Computed values

With r²SCAN, we obtain for Hf3NiAu2Al3 (P-62m) an average interband contribution to Im(ε) in the 800–2500 nm range of 39.
With r²SCAN, we obtain for monoclinic La-Ir-Zn compound La$_2$Ir$_2$Zn$_3$ (C2/m, no. 12) an average interband contribution to Im(ε) in the 800–2500 nm range of 34.
Calculations on monoclinic Pd-Cu compound PdCu$_2$ (C2/m, no. 12) with r²SCAN yield an average interband contribution to Im(ε) in the 800–2500 nm range of 22.
Calculations on Ba2AuSn2 (C2/m) with r²SCAN yield an average interband contribution to Im(ε) in the 800–2500 nm range of 15.
Calculations on tetragonal scandium silver silicide (Sc$_2$AgSi$_2$) (P4/mbm, no. 127) with r²SCAN yield an average interband contribution to Im(ε) in the 800–2500 nm range of 25.
Calculations on tetragonal terbium magnesium germanide (Tb$_2$MgGe$_2$) (P4/mbm, no. 127) with r²SCAN yield an average interband contribution to Im(ε) in the 800–2500 nm range of 16.
With r²SCAN, we obtain for rhombohedral Sc-Nb-Al compound Sc$_3$NbAl$_8$ (R3m, no. 160) an average interband contribution to Im(ε) in the 800–2500 nm range of 40.
Calculations on orthorhombic Hf-Ag-In compound Hf$_3$Ag$_2$In$_3$ (Immm, no. 71) with r²SCAN yield an average interband contribution to Im(ε) in the 800–2500 nm range of 31.
Calculations on monoclinic lanthanum cobalt germanide (La$_3$CoGe) (P2$_1$/m, no. 11) with r²SCAN yield an average interband contribution to Im(ε) in the 800–2500 nm range of 29.
Calculations on Hf3Co2Ir (P4/mmm) with r²SCAN yield an average interband contribution to Im(ε) in the 800–2500 nm range of 22.
With r²SCAN, we obtain for ScAuGa (P-62m) an average interband contribution to Im(ε) in the 800–2500 nm range of 24.
With r2SCAN+rVV10, we obtain for tetragonal barium scandium palladium antimonide (Ba$_2$ScPd$_3$Sb$_4$) (P$\bar{4}$m2, no. 115) an average interband contribution to Im(ε) in the 800–2500 nm range of 16.
With r²SCAN, we obtain for tetragonal Sc-Nb-Fe compound ScNbFe$_2$ (P4/mmm, no. 123) an average interband contribution to Im(ε) in the 800–2500 nm range of 39.
With r²SCAN, we obtain for rhombohedral lithium indium oxide (Li$_8$InO$_6$) (R$\bar{3}$, no. 148) an average interband contribution to Im(ε) in the 800–2500 nm range of 2.8.
Calculations on Ba2In3Al5 (P-4m2) with r²SCAN yield an average interband contribution to Im(ε) in the 800–2500 nm range of 25.
With r²SCAN, we obtain for Er3Pd7P4 (C2/m) an average interband contribution to Im(ε) in the 800–2500 nm range of 26.
With r²SCAN, we obtain for tetragonal La-Mg-Co-Al compound LaMgCoAl$_2$ (P4/mmm, no. 123) an average interband contribution to Im(ε) in the 800–2500 nm range of 23.
With r²SCAN, we obtain for cubic Li-Au-Sn compound Li$_2$AuSn (F$\bar{4}$3m, no. 216) an average interband contribution to Im(ε) in the 800–2500 nm range of 10.
With r²SCAN, we obtain for TmRuGe (Pnma) an average interband contribution to Im(ε) in the 800–2500 nm range of 26.
Calculations on tetragonal Sc-Pt-Ag compound ScPtAg$_2$ (I4/mmm, no. 139) with r²SCAN yield an average interband contribution to Im(ε) in the 800–2500 nm range of 11.
With r²SCAN, we obtain for hexagonal HfZrCTe (P$\bar{6}$m2, no. 187) an average interband contribution to Im(ε) in the 800–2500 nm range of 30.
With r²SCAN, we obtain for tetragonal Ti$_2$Ni$_2$Cu$_2$InAl (P$\bar{4}$m2, no. 115) an average interband contribution to Im(ε) in the 800–2500 nm range of 33.
With r2SCAN+rVV10, we obtain for La2GaSb (Cmcm) an average interband contribution to Im(ε) in the 800–2500 nm range of 13.
Calculations on monoclinic cobalt rhodium selenide (Co$_2$RhSe$_6$) (C2/m, no. 12) with r²SCAN yield an average interband contribution to Im(ε) in the 800–2500 nm range of 18.
Calculations on monoclinic zirconium niobium telluride (ZrNbTe$_3$) (C2/m, no. 12) with r2SCAN+rVV10 yield an average interband contribution to Im(ε) in the 800–2500 nm range of 11.
Calculations on B2Sc2Zn (Cmmm) with r²SCAN yield an average interband contribution to Im(ε) in the 800–2500 nm range of 16.
With r²SCAN, we obtain for tetragonal Mg-Ni-Au compound MgNiAu$_2$ (P4/mmm, no. 123) an average interband contribution to Im(ε) in the 800–2500 nm range of 36.
Calculations on tetragonal dizirconium silicide (I4/mcm, no. 140) with r²SCAN yield an average interband contribution to Im(ε) in the 800–2500 nm range of 32.
Calculations on Ag5Au4Zn2 (P2/m) with r²SCAN yield an average interband contribution to Im(ε) in the 800–2500 nm range of 42.
With r²SCAN, we obtain for tetragonal La$_2$Ni$_4$SbP$_3$ (P$\bar{4}$m2, no. 115) an average interband contribution to Im(ε) in the 800–2500 nm range of 28.
Calculations on monoclinic barium palladium phosphide (BaPd$_8$P$_2$) (C2/m, no. 12) with r²SCAN yield an average interband contribution to Im(ε) in the 800–2500 nm range of 34.
With r²SCAN, we obtain for rhombohedral Sr-Pd-Pt compound Sr$_6$PdPt (R$\bar{3}$, no. 148) an average interband contribution to Im(ε) in the 800–2500 nm range of 27.